formula	symmetry	system	theory	γ_(010) for the most stable termination [J/m^2]
Sr₄Co₃O₁₀	P2₁/c	face: (0 1 0)	r²SCAN	0.71